First-principles data

r2SCAN run on orthorhombic GaIn4Mg (Pmmm) finished: R at λ = 450 nm = 86 %, R at λ = 550 nm = 86 %, R at λ = 633 nm = 87 %, R at λ = 650 nm = 87 %
MACE-MPA-0 (machine-learned potential) run on orthorhombic Pt5PdFe3Mn (Pmm2) (remark: not the ground state; without LO-TO splitting) finished: top zone-centre optical mode = 207 cm⁻¹
vdW-DF2 run on scheelite-type WBaO4 finished: calculated band-gap energy = 4.52 eV
r2SCAN with HSE06 band edges run on CdS(10-10)/Au interface (remark: this method failed a lab check: a barrier's change between two contacts on one III–V crystal; this method failed a lab check: a barrier's change between two nitrides or other such compounds on Si or Ge) finished: n-type Schottky barrier = 0.58 eV, p-type Schottky barrier = 1.58 eV [measured: Au on CdS: Schottky barrier for electrons 0.8 eV (n-type, vacuum-cleaved surface, capacitance-voltage)]
r2SCAN run on orthorhombic CuFe2La6 (Immm) finished: mean-field ordering temperature = 1150 K, Weiss temperature = 475 K, magnon bandwidth W = 740 meV
r2SCAN+U run on monoclinic FeBi3O7 (P21), (010) surface plane (remark: perhaps lowered by a distortion) finished: surface energy per unit area = 0.56 J m-2
r2SCAN+rVV10 run on triclinic Sc10Cu4Tl5S20 (P-1) finished: bulk modulus = 64 GPa
r2SCAN+U run on Li4FeRhO6 (C2) finished: magnetisation μ0M = 0.33 T, DOS spin polarization at EF = 100 %
r2SCAN with spin–orbit coupling run on tetragonal MoSi2 (remark: The undoped crystal's own electrons and holes change the coefficient by 10 μV/K or more up to 10²¹ per cm³ at 300 K, up to 10²¹ at 600 K and up to 10²¹ at 900 K, and the second set's often at heavier doping and lower temperature too. Those values hang on the overlap, and on giving electrons and holes the same relaxation time. HSE06 gives these bands no gap) finished: S_undoped(300 K) = 0 μV K⁻¹, S_undoped(600 K) = 0 μV K⁻¹, S_undoped(900 K) = 1 μV K⁻¹
OFR2 run on tetragonal AgLuFr2I5Br (I4mm) finished: enthalpy of formation = -1.51 eV per atom
CAM-B3LYP run on monoclinic ordered CsI1.5Br0.5 (Cm) (remark: doubtful: the cell and its end members may not have kept one structure) finished: formation energy referenced to the C2/m phases of CsBr2 and CsI2 = -27.49 meV per atom
PBEsol run on cubic U3BaK4O12 (Im-3m), point defect F_O (next to 2 U), 1 in 24 finished: lattice parameter a = 8.824 angstrom, average nearest-neighbor distance at the 2-coordinate dopant site = 2.317 angstrom, per-atom volume change ΔV/V0 = 1.347 %